Computed values

InTaS3I (Pc) by r2SCAN+rVV10 => formation energy per atom -0.9 eV per atom
Cu2 H1 Mo1 Pd3 (P4/mmm) by DFT (r2SCAN) => formation energy per atom -0.1 eV per atom
Bi2 La1 Pd1 (P4/nmm) by DFT (r2SCAN) => formation energy per atom -0.8 eV per atom
K1 Sb2 (C2/m) by HSEsol => formation energy per atom -0.3 eV per atom
HfSiC2 (R3m) by PET-OMat-S (machine-learned potential) => formation energy per atom 0.0 eV per atom
Au1 F6 Rb2 Rh1 (Fm$\bar{3}$m) by r2SCAN+rVV10 => formation energy per atom -2.1 eV per atom
I-Cu$_{2}$WSe$_{4}$ by r2SCAN+D4 => formation energy per atom -0.4 eV per atom
Mg3 Te4 Tl2 (Pm) by r2SCAN+rVV10 => formation energy per atom -0.7 eV per atom
F5 Fe2 O1 Tl1 (Immm) by r2SCAN+U => formation energy per atom -2.3 eV per atom
H7 K1 Mn1 Ti1 (C2/m) by DFT (PBE) => formation energy per atom -0.2 eV per atom
chalcopyrite CuGaTe2 (I-42d) by r2SCAN+rVV10 => formation energy per atom -0.3 eV per atom [expt.: formation enthalpy -168.2 kJ/mol]
Hf2 N3 V1 (I4/mmm) by DFT (PBEsol) => formation energy per atom -1.7 eV per atom
C11b Ti$_{2}$Pd by DFT (r2SCAN) => formation energy per atom -0.5 eV per atom
ordered Zn$_{0.5}$Hg$_{0.5}$Se (P3m1) by PET-OMat-S (machine-learned potential) => formation energy per atom -0.4 eV per atom
YTe3 (Cmcm) by rev-vdW-DF2 => formation energy per atom -1.0 eV per atom
CsBrF2 (R-3m) by r2SCAN+rVV10 => formation energy per atom -1.9 eV per atom
PaPtGa (P-62m) by DFT (PBEsol) => formation energy per atom -0.8 eV per atom
Al1 Ce1 Si2 (P$\bar{3}$m1) by DFT (r2SCAN) => formation energy per atom -0.5 eV per atom
Ca1 Fe2 O5 Sr1 (P4/mmm) by DFT (r2SCAN) => formation energy per atom -2.3 eV per atom
Au5 Ga2 Nb1 (Pbam) by DFT (r2SCAN) => formation energy per atom -0.1 eV per atom
Al1 As1 Ca1 (I4/mmm) by DFT (PBEsol) => formation energy per atom -0.7 eV per atom
B2 Hg1 O4 (P2$_{1}$/c) by r2SCAN+rVV10 => formation energy per atom -2.0 eV per atom
Br2 H1 Lu1 (R3m) by r2SCAN+rVV10 => formation energy per atom -1.7 eV per atom
Fe3 Pd2 Rh1 (Pmm2) by DFT (r2SCAN) => formation energy per atom -0.1 eV per atom
Hg2SSe (P3m1) by PET-OMAD-S (machine-learned potential) => formation energy per atom -0.2 eV per atom
NaPb3 (Pm-3m) by DFT (r2SCAN) => formation energy per atom -0.2 eV per atom
CoPtNi (P4/nmm) by DFT (PBEsol) => formation energy per atom 0.0 eV per atom
ordered Cs$_{0.75}$K$_{0.25}$Br (Pm$\bar{3}$m) by DFT (PBEsol) => formation energy per atom -1.9 eV per atom
Cr3 Mg1 Na4 O12 (C2/c) by DFT (r2SCAN) => formation energy per atom -2.1 eV per atom
Au6 Cd1 Gd1 (Fm$\bar{3}$m) by DFT (r2SCAN) => formation energy per atom -0.3 eV per atom
ordered Sr$_{0.5}$Ca$_{2.5}$P$_{2}$ (P$\bar{3}$m1) by hybrid DFT (HSE06) => formation energy per atom -1.2 eV per atom
Ba1 Co1 I1 O6 (P312) by DFT (r2SCAN) => formation energy per atom -1.4 eV per atom